Calculated properties

compound & space group & functional & result \\
\hline
YZn2Ga2 & P4/nmm & SevenNet-0 (machine-learned potential) & volume of the unit cell (10 atoms) 185.5 Å³ \\
HfSnGe2O8 & I-4 & MACE-MPA-0 (machine-learned potential) & unit-cell volume 255.3 Å³; number of formula units Z 2; volume per atom 10.64 Å³ \\
Ta2Nb4Mo3W3 & Cm & r2SCAN+SOC & conventional cell volume (Z = 2) 400.8 Å³ \\
Ba2Ca2Au4AsP3 & Cm & PET-OMAD-S (machine-learned potential) & unit cell volume 548.6 Å³; number of formula units Z 2 \\
Ca2IrAgC & P4/mmm & SOGGA & unit cell volume 97.52 Å³; number of atoms in the cell 5 \\
Y4As3Sb & Cmmm & r2SCAN+SOC & volume of the conventional unit cell 415.4 Å³; number of formula units Z 2 \\
1T-NbTe2 & P-3m1 & PBE+D3(BJ) & unit cell volume 75.41 Å³; number of formula units Z 1 \\
Li2PdGa & F-43m & r2SCAN meta-GGA & unit cell volume (16 atoms) 221.2 Å³; volume per atom 13.82 Å³ \\
LaTiAl2O6 & P-3m1 & DFT (PBEsol) & unit cell volume 115.1 Å³; number of formula units Z 1; volume per atom 11.51 Å³ \\
PbCdSn2Se4 & C2/m & DFT (PBEsol) & unit cell volume 415.4 Å³; number of atoms in the cell 16 \\
potassium hexafluorotantalate & Fm-3m & DFT (PBEsol) & unit cell volume (32 atoms) 754.6 Å³ \\
Ge2NbO6 & P2_1/c & r2SCAN meta-GGA & unit cell volume 364.7 Å³; number of formula units Z 4; volume per atom 10.13 Å³ \\
Na3Sn2C16 & C2/m & r2SCAN+rVV10 & cell volume 572.5 Å³; number of atoms in the cell 42 \\
Ca2SeS & P6_3/mmc & r2SCAN+rVV10 & unit cell volume 195.4 Å³; number of formula units Z 2; volume per atom 24.42 Å³ \\
Ag2InAl3 & Fmm2 & DFT (PBEsol) & volume of the unit cell 440.2 Å³; number of formula units Z 4; volume per atom 18.34 Å³ \\
silicon dioxide & Pmc2_1 & r2SCAN meta-GGA & cell volume V (18 atoms) 301.1 Å³; volume per atom 16.73 Å³ \\
CdHgS2 & P-6m2 & DFT-LDA & cell volume 203.9 Å³; number of atoms in the cell 8 \\
Zr5Co4 & I-43m & r2SCAN meta-GGA & conventional cell volume 2172 Å³; number of formula units Z 14 \\
PbSnS3 & Pnma & HSE06+D3 & unit cell volume 444.8 Å³; number of formula units Z 4 \\
AsSeI & P21/c & rVV10 & cell volume 375.1 Å³; number of formula units Z 4; volume per atom 31.26 Å³ \\
zinc thioaluminate & R3m & PBE+D3(BJ) & unit-cell volume (hexagonal axes) 801.6 Å³; number of atoms in the cell 42; volume per atom 19.09 Å³ \\
EuAu3(CN)6·3H2O & P6_3/mcm & r2SCAN+rVV10 & cell volume (50 atoms) 651.5 Å³ \\
NiAu2Sn4 & C2/m & DFT (PBEsol) & volume of the unit cell 299.8 Å³; number of atoms in the cell 14 \\
RuNi6Pd2 & Immm & PET-OMat-S (machine-learned potential) & conventional cell volume (Z = 2) 220.5 Å³ \\
YHfPt4Ga2 & P-6m2 & DFT-LDA & unit-cell volume (8 atoms) 137.6 Å³ \\
Ni3MnCl8 & R-3m & r2SCAN+U & conventional cell volume (hexagonal axes, Z = 3) 789.8 Å³ \\
HfZrS2Te2 & P3m1 & optPBE-vdW & unit-cell volume 168.6 Å³; number of atoms in the cell 6 \\
SrNiPb2 & Cmcm & DFT (PBEsol) & volume of the unit cell (Z = 4) 415.9 Å³ \\
alpha-Ta2C & P-3m1 & revPBE & unit-cell volume (3 atoms) 42.22 Å³; volume per atom 14.07 Å³ \\
aluminium arsenate & F-43m & LDA+U & cell volume (24 atoms) 477.3 Å³; volume per atom 19.89 Å³ \\
Sc4PtCu2Al & R-3m & PET-MAD-S 1.6 (machine-learned potential) & cell volume (hexagonal axes) 427.9 Å³; number of atoms in the cell 24 \\
K2VO2(PO4) & P21/c & r2SCAN meta-GGA & volume of the conventional unit cell (Z = 4) 646.8 Å³ \\